Calculated properties

| crystal | symmetry | functional | result |
|---|---|---|---|
| SnAg5Ca6 | Immm | r2SCAN | silver 4d occupation number per atom 9.9; Ag 4d-band center vs. EF (occupied states) -4.92 eV; tin 5s occupation number per atom 1.7; Sn 5s-band center vs. EF (occupied states) -7.07 eV; tin 5p occupation number per atom 4.2; Sn 5p-band center vs. EF (occupied states) -1.58 eV |
| AlPt2Mg3La2 | Cm | r2SCAN | lanthanum 5d occupation number per atom 2.5; La 5d-band center vs. EF (occupied states) -2.23 eV; lanthanum 4f occupation number per atom 0.2; La 4f-band center vs. EF (occupied states) -1.85 eV; platinum 5d occupation number per atom 9.1; Pt 5d-band center vs. EF (occupied states) -3.66 eV |
| C7H12ClNO3S | P-1 | r2SCAN+rVV10 | nitrogen 2p occupation number per atom 3.9; VBM-referenced center of mass of the occupied N 2p partial DOS -7.39 eV; sulfur 3p occupation number per atom 3.7; VBM-referenced center of mass of the occupied S 3p partial DOS -3.23 eV; chlorine 3p occupation number per atom 5.6; VBM-referenced center of mass of the occupied Cl 3p partial DOS -0.67 eV |
| CoTaGe | Pnma | r2SCAN | germanium 4p occupation number per atom 3.1; Ge 4p-band center vs. EF (occupied states) -4.38 eV |
| SnTlLiSe2 | C2/m | r2SCAN+rVV10 | thallium 6s occupation number per atom 1.8; VBM-referenced center of mass of the occupied Tl 6s partial DOS -4.91 eV; thallium 6p occupation number per atom 1.1; tin 5s occupation number per atom 1.7; VBM-referenced center of mass of the occupied Sn 5s partial DOS -6.20 eV; tin 5p occupation number per atom 1.9 |
| SnGaLa6 | P4/mmm | r2SCAN | gallium 4p occupation number per atom 2.2; Ga 4p-band center vs. EF (occupied states) -1.13 eV; tin 5s occupation number per atom 1.3; Sn 5s-band center vs. EF (occupied states) -7.11 eV; tin 5p occupation number per atom 2.8; Sn 5p-band center vs. EF (occupied states) -1.88 eV |
| TiCuKTeSeS | P2_1/m | r2SCAN | tellurium 5s occupation number per atom 1.8; VBM-referenced center of mass of the occupied Te 5s partial DOS -11.31 eV; tellurium 5p occupation number per atom 4.6; VBM-referenced center of mass of the occupied Te 5p partial DOS -2.73 eV; selenium 4p occupation number per atom 4.9; VBM-referenced center of mass of the occupied Se 4p partial DOS -3.57 eV |
| Ag6CuMg5 | Immm | r2SCAN | copper 3d occupation number per atom 9.8; Cu 3d-band center vs. EF (occupied states) -2.49 eV; silver 4d occupation number per atom 9.9; Ag 4d-band center vs. EF (occupied states) -5.33 eV |
| Ti2Cr | I4/mmm | r2SCAN | titanium 3d occupation number per atom 2.9; Ti 3d-band center vs. EF (occupied states) -1.35 eV; chromium 3d occupation number per atom 4.9; Cr 3d-band center vs. EF (occupied states) -2.44 eV |
| MnNa2GeO4 | Pc | r2SCAN+U | manganese 3d occupation number per atom 5.2; VBM-referenced center of mass of the occupied Mn 3d partial DOS -1.80 eV; germanium 4s occupation number per atom 0.5; VBM-referenced center of mass of the occupied Ge 4s partial DOS -7.29 eV; germanium 4p occupation number per atom 1.0; VBM-referenced center of mass of the occupied Ge 4p partial DOS -4.45 eV |
| BaSr2F6 | I4/mmm | r2SCAN | barium 5p occupation number per atom 5.9; VBM-referenced center of mass of the occupied Ba 5p partial DOS -8.04 eV; fluorine 2p occupation number per atom 5.8; VBM-referenced center of mass of the occupied F 2p partial DOS -0.79 eV |
| Fr5NaBr6 | C2/m | r2SCAN+rVV10 | bromine 4p occupation number per atom 5.8; VBM-referenced center of mass of the occupied Br 4p partial DOS -0.41 eV |